{"compound": "CrTiSbO6", "space_group": "P42nm", "method": "r²SCAN+U", "vibrational free energy at 50 K [meV/atom]": 77, "vibrational free energy at 100 K [meV/atom]": 76, "vibrational free energy at 200 K [meV/atom]": 70, "vibrational free energy at 298 K [meV/atom]": 58, "vibrational free energy at 600 K [meV/atom]": -13, "vibrational free energy at 1000 K [meV/atom]": -162}
{"compound": "CuVO3F", "space_group": "P-1", "method": "r²SCAN", "vibrational free energy at 50 K [meV/atom]": 69, "vibrational free energy at 100 K [meV/atom]": 68, "vibrational free energy at 200 K [meV/atom]": 59, "vibrational free energy at 298 K [meV/atom]": 43, "vibrational free energy at 600 K [meV/atom]": -41, "vibrational free energy at 1000 K [meV/atom]": -207}
{"compound": "Ge3TeSe2", "space_group": "P3m1, No. 156", "method": "r²SCAN+rVV10", "vibrational free energy at 50 K [meV/atom]": 20, "vibrational free energy at 100 K [meV/atom]": 14, "vibrational free energy at 200 K [meV/atom]": -13, "vibrational free energy at 298 K [meV/atom]": -52, "vibrational free energy at 600 K [meV/atom]": -215, "vibrational free energy at 1000 K [meV/atom]": -491}
{"compound": "barium monogermanide", "space_group": "Cmcm, No. 63", "method": "r²SCAN", "vibrational free energy at 50 K [meV/atom]": 17, "vibrational free energy at 100 K [meV/atom]": 10, "vibrational free energy at 200 K [meV/atom]": -20, "vibrational free energy at 298 K [meV/atom]": -61, "vibrational free energy at 600 K [meV/atom]": -233, "vibrational free energy at 1000 K [meV/atom]": -520}
{"compound": "holmium niobate", "space_group": "C2/c, No. 15", "method": "r²SCAN", "vibrational free energy at 50 K [meV/atom]": 68, "vibrational free energy at 100 K [meV/atom]": 66, "vibrational free energy at 200 K [meV/atom]": 57, "vibrational free energy at 298 K [meV/atom]": 40, "vibrational free energy at 600 K [meV/atom]": -47, "vibrational free energy at 1000 K [meV/atom]": -217}
{"compound": "Sr2NbVO6", "space_group": "I4/m", "method": "r²SCAN+U", "vibrational free energy at 50 K [meV/atom]": 61, "vibrational free energy at 100 K [meV/atom]": 59, "vibrational free energy at 200 K [meV/atom]": 49, "vibrational free energy at 298 K [meV/atom]": 30, "vibrational free energy at 600 K [meV/atom]": -63, "vibrational free energy at 1000 K [meV/atom]": -242}
{"compound": "kyanite (Al2SiO5)", "space_group": "P-1", "method": "r²SCAN", "vibrational free energy at 50 K [meV/atom]": 98, "vibrational free energy at 100 K [meV/atom]": 98, "vibrational free energy at 200 K [meV/atom]": 95, "vibrational free energy at 298 K [meV/atom]": 87, "vibrational free energy at 600 K [meV/atom]": 33, "vibrational free energy at 1000 K [meV/atom]": -90}
{"compound": "MgZnSe2", "space_group": "Cm, No. 8", "method": "r²SCAN+rVV10", "vibrational free energy at 50 K [meV/atom]": 32, "vibrational free energy at 100 K [meV/atom]": 27, "vibrational free energy at 200 K [meV/atom]": 8, "vibrational free energy at 298 K [meV/atom]": -23, "vibrational free energy at 600 K [meV/atom]": -159, "vibrational free energy at 1000 K [meV/atom]": -398}
{"compound": "Zn5Te4Se", "space_group": "P3m1, No. 156", "method": "r²SCAN+rVV10", "vibrational free energy at 50 K [meV/atom]": 23, "vibrational free energy at 100 K [meV/atom]": 17, "vibrational free energy at 298 K [meV/atom]": -44, "vibrational free energy at 600 K [meV/atom]": -199, "vibrational free energy at 1000 K [meV/atom]": -465}